Simulation summary

a hydrogen-like model (on r2SCAN+rVV10's band mass) gives Ba on Rb's site in Rb4SBr2 [I41/amd] (remark: a hydrogen-like estimate) an impurity donor depth below the bottom of the conduction band with the HSE06 hybrid functional of 0.16 eV and a deepest defect transition level measured from the nearer of the VBM and CBM (HSE06) of 0.16 eV.